DFT results

Holes in AgZn3GaS5 (P1) was studied in HSE06 + spin-orbit coupling, where its highest power factor over relaxation time (300 K) equals 7.5 ×10¹⁰ W/(m K² s), its highest power factor over relaxation time (600 K) equals 19 ×10¹⁰ W/(m K² s) and its highest power factor over relaxation time (900 K) equals 25 ×10¹⁰ W/(m K² s).
N-type carriers in rhombohedral Ba₄SrTe₅ (R3̄m, no. 166) was studied in r2SCAN + spin-orbit coupling, where its highest power factor over relaxation time (with a coefficient of at least 100 microvolt per K, 900 K) equals 38 ×10¹⁰ W/(m K² s).
Holes in ZnV2O6 (Pbcn) was studied in HSE06 + spin-orbit coupling, where its highest power factor over relaxation time (600 K) equals 28 ×10¹⁰ W/(m K² s).
Within r2SCAN + spin-orbit coupling, n-type carriers in orthorhombic Ba₂SiN₂ (Cmce, no. 64) (remark: The undoped crystal's own electrons and holes change the coefficient by 10 μV/K or more up to 10²⁰ per cm³ at 300 K, up to 10²⁰ at 600 K and up to 10²¹ at 900 K, and the second set's often at heavier doping and lower temperature too. Those values hang on the overlap, and on giving electrons and holes the same relaxation time. r2SCAN can close a real gap) is found to have a highest power factor over relaxation time (300 K) of 14 ×10¹⁰ W/(m K² s), a highest power factor over relaxation time (600 K) of 17 ×10¹⁰ W/(m K² s) and a highest power factor over relaxation time (900 K) of 16 ×10¹⁰ W/(m K² s).
N-type carriers in rhombohedral RbNdTe₂ (R3̄m, no. 166) was studied in r2SCAN + spin-orbit coupling, where its highest power factor over relaxation time (300 K) equals 13 ×10¹⁰ W/(m K² s), its highest power factor over relaxation time (600 K) equals 36 ×10¹⁰ W/(m K² s) and its highest power factor over relaxation time (900 K) equals 61 ×10¹⁰ W/(m K² s).
N-type carriers in orthorhombic Y₃SbO₇ (Cmcm, no. 63) was studied in HSE06 + spin-orbit coupling, where its highest power factor over relaxation time (300 K) equals 3.0 ×10¹⁰ W/(m K² s), its highest power factor over relaxation time (600 K) equals 8.0 ×10¹⁰ W/(m K² s) and its highest power factor over relaxation time (900 K) equals 14 ×10¹⁰ W/(m K² s).
Within r2SCAN + spin-orbit coupling, n-type carriers in barite (BaSO₄) is found to have a highest power factor over relaxation time (300 K) of 4.6 ×10¹⁰ W/(m K² s), a highest power factor over relaxation time (600 K) of 10 ×10¹⁰ W/(m K² s) and a highest power factor over relaxation time (900 K) of 18 ×10¹⁰ W/(m K² s).
Within HSE06 + spin-orbit coupling, hole-type charge carriers in rhombohedral BaCa₂V₂O₈ (R3̄, no. 148) (remark: The holes are so heavy that they may hop rather than move in bands, which the calculation assumes) is found to have a highest power factor over relaxation time (300 K) of 24 ×10¹⁰ W/(m K² s), a highest power factor over relaxation time (600 K) of 26 ×10¹⁰ W/(m K² s) and a highest power factor over relaxation time (900 K) of 25 ×10¹⁰ W/(m K² s).
Hole-type charge carriers in β-Zn₂V₂O₇ was studied in r2SCAN + spin-orbit coupling, where its highest power factor over relaxation time (300 K) equals 18 ×10¹⁰ W/(m K² s), its highest power factor over relaxation time (600 K) equals 37 ×10¹⁰ W/(m K² s) and its highest power factor over relaxation time (900 K) equals 43 ×10¹⁰ W/(m K² s).
Within r2SCAN + spin-orbit coupling, n-type carriers in monoclinic AlNbO₄ (C2/m, no. 12) is found to have a highest power factor over relaxation time (with a coefficient of at least 100 microvolt per K, 300 K) of 7.5 ×10¹⁰ W/(m K² s).
Holes in AgHg2BSe4 (I-4) was studied in HSE06 + spin-orbit coupling, where its highest power factor over relaxation time (300 K) equals 20 ×10¹⁰ W/(m K² s), its highest power factor over relaxation time (600 K) equals 49 ×10¹⁰ W/(m K² s) and its highest power factor over relaxation time (900 K) equals 67 ×10¹⁰ W/(m K² s).
Within r2SCAN + spin-orbit coupling, hole-type charge carriers in tetragonal VN (I4₁md, no. 109) (remark: The undoped crystal's own electrons and holes change the coefficient by 10 μV/K or more up to 10¹⁹ per cm³ at 300 K, up to 10²⁰ at 600 K and up to 10²⁰ at 900 K, and the second set's often at heavier doping and lower temperature too. Those values hang on the gap, and on giving electrons and holes the same relaxation time. r2SCAN usually makes a gap too narrow. HSE06 gives these bands a gap of 0.34 eV) is found to have a highest power factor over relaxation time (300 K) of 6.7 ×10¹⁰ W/(m K² s), a highest power factor over relaxation time (600 K) of 23 ×10¹⁰ W/(m K² s) and a highest power factor over relaxation time (900 K) of 49 ×10¹⁰ W/(m K² s).
Electrons in GaVO4 (I-4) was studied in HSE06 + spin-orbit coupling, where its highest power factor over relaxation time (300 K) equals 5.2 ×10¹⁰ W/(m K² s), its highest power factor over relaxation time (600 K) equals 12 ×10¹⁰ W/(m K² s) and its highest power factor over relaxation time (900 K) equals 17 ×10¹⁰ W/(m K² s).
Within r2SCAN + spin-orbit coupling, n-type carriers in tetragonal Al₂SiS (I4̄2d, no. 122) is found to have a highest power factor over relaxation time (with a coefficient of at least 100 microvolt per K, 300 K) of 4.8 ×10¹⁰ W/(m K² s) and a highest power factor over relaxation time (with a coefficient of at least 100 microvolt per K, 600 K) of 18 ×10¹⁰ W/(m K² s).
N-type carriers in rhombohedral TlDyTe₂ (R3̄m, no. 166) was studied in DFT-HSE06, where its highest power factor over relaxation time (300 K) equals 27 ×10¹⁰ W/(m K² s), its highest power factor over relaxation time (600 K) equals 56 ×10¹⁰ W/(m K² s) and its highest power factor over relaxation time (900 K) equals 81 ×10¹⁰ W/(m K² s).
Hole-type charge carriers in LiNbO3-type ZnGeO₃ was studied in HSE06 + spin-orbit coupling, where its highest power factor over relaxation time (300 K) equals 22 ×10¹⁰ W/(m K² s), its highest power factor over relaxation time (600 K) equals 43 ×10¹⁰ W/(m K² s) and its highest power factor over relaxation time (900 K) equals 54 ×10¹⁰ W/(m K² s).
Within HSE06 + spin-orbit coupling, n-type carriers in tetragonal Tl₂HgSnTe₄ (I4̄2m, no. 121) is found to have a highest power factor over relaxation time (with a coefficient of at least 100 microvolt per K, 300 K) of 6.3 ×10¹⁰ W/(m K² s) and a highest power factor over relaxation time (with a coefficient of at least 100 microvolt per K, 600 K) of 22 ×10¹⁰ W/(m K² s).
Within HSE06 + spin-orbit coupling, hole-type charge carriers in orthorhombic BaTiOF₄ (Pbcm, no. 57) is found to have a highest power factor over relaxation time (300 K) of 15 ×10¹⁰ W/(m K² s), a highest power factor over relaxation time (600 K) of 22 ×10¹⁰ W/(m K² s) and a highest power factor over relaxation time (900 K) of 26 ×10¹⁰ W/(m K² s).
Hole-type charge carriers in monoclinic Cd₃Te₂Se (Cc, no. 9) was studied in HSE06 + spin-orbit coupling, where its highest power factor over relaxation time (300 K) equals 6.0 ×10¹⁰ W/(m K² s), its highest power factor over relaxation time (600 K) equals 17 ×10¹⁰ W/(m K² s) and its highest power factor over relaxation time (900 K) equals 30 ×10¹⁰ W/(m K² s).
N-type carriers in hexagonal NaNbS₂ (P6₃/mmc, no. 194) was studied in HSE06 + spin-orbit coupling, where its highest power factor over relaxation time (300 K) equals 22 ×10¹⁰ W/(m K² s), its highest power factor over relaxation time (600 K) equals 59 ×10¹⁰ W/(m K² s) and its highest power factor over relaxation time (900 K) equals 93 ×10¹⁰ W/(m K² s).
Within r2SCAN + spin-orbit coupling, hole-type charge carriers in β-Zr₂N₂S (remark: The undoped crystal's own electrons and holes change the coefficient by 10 μV/K or more up to 10¹⁸ per cm³ at 900 K, and the second set's often at heavier doping and lower temperature too. Those values hang on the gap, and on giving electrons and holes the same relaxation time. r2SCAN usually makes a gap too narrow. HSE06 gives these bands a gap of 1.43 eV) is found to have a highest power factor over relaxation time (300 K) of 2.9 ×10¹⁰ W/(m K² s) and a highest power factor over relaxation time (600 K) of 6.8 ×10¹⁰ W/(m K² s).
Electrons in LaGaOSe2 (Pca21) was studied in HSE06 + spin-orbit coupling, where its highest power factor over relaxation time (300 K) equals 3.8 ×10¹⁰ W/(m K² s), its highest power factor over relaxation time (600 K) equals 7.7 ×10¹⁰ W/(m K² s) and its highest power factor over relaxation time (900 K) equals 13 ×10¹⁰ W/(m K² s).
Within r2SCAN + spin-orbit coupling, n-type carriers in hexagonal Ba₃Nb₆Si₄O₂₆ (P6̄2m, no. 189) is found to have a highest power factor over relaxation time (300 K) of 14 ×10¹⁰ W/(m K² s), a highest power factor over relaxation time (600 K) of 22 ×10¹⁰ W/(m K² s) and a highest power factor over relaxation time (900 K) of 32 ×10¹⁰ W/(m K² s).
Hole-type charge carriers in monoclinic CaTiGeO₅ (C2/c, no. 15) was studied in r2SCAN + spin-orbit coupling, where its highest power factor over relaxation time (300 K) equals 21 ×10¹⁰ W/(m K² s), its highest power factor over relaxation time (600 K) equals 35 ×10¹⁰ W/(m K² s) and its highest power factor over relaxation time (900 K) equals 38 ×10¹⁰ W/(m K² s).